DFT results

LiHgC12 (P6/mmm) was studied in DFT-r2SCAN (remark: doubtful: it relaxed to a cell whose proportions differ from the given one's by over 8%), where its conventional cell volume equals 168.2 Å³, its number of formula units Z equals 1 and its volume per atom equals 12.01 Å³.
strontium orthoborate (Sr₃(BO₃)₂) (R3̄c) was studied in DFT-r2SCAN, where its unit cell volume (hexagonal axes) equals 889.7 Å³ and its number of formula units Z equals 6.
Within DFT-r2SCAN, KTaS₃ (Cmc2₁) is found to have a volume of the conventional unit cell (Z = 4) of 560.4 Å³.
Within EAM (force field), PtFe2 (P-3m1) is found to have a cell volume (Z = 1) of 36.89 Å³ and a volume per atom of 12.30 Å³.
FeIrP₆ (C2/m) was studied in DFT-r2SCAN, where its conventional cell volume equals 495.0 Å³ and its number of atoms in the cell equals 32.
Within SevenNet-0 (machine-learned potential), CoNiAl₂ (P4/mmm) is found to have a volume of the unit cell (Z = 1) of 47.41 Å³ and a volume per atom of 11.85 Å³.
Within DFT-HSE06, α-La₂W₂O₉ is found to have a volume of the conventional unit cell of 352.6 Å³ and a number of formula units Z of 2.
K3SbBi2O9 (P4/mmm) was studied in PET-OMat-S (machine-learned potential), where its unit cell volume (Z = 1) equals 224.6 Å³.
Within DFT-PBE, fcc calcium is found to have a cell volume V (4 atoms) of 168.6 Å³ and a volume per atom of 42.15 Å³.
Within DFT (LDA), GaAlN₂ (Pm) is found to have a volume of the conventional unit cell of 171.0 Å³, a number of formula units Z of 4 and a volume per atom of 10.69 Å³.
Within DFT-r2SCAN, Hf₃Ni₂Os₃B₂ (Pmc2₁) is found to have a cell volume of 269.2 Å³, a number of formula units Z of 2 and a volume per atom of 13.46 Å³.
Within DFT-HSE06, Li2Mg2BiAs (P-4m2) is found to have a unit cell volume (6 atoms) of 134.7 Å³ and a volume per atom of 22.45 Å³.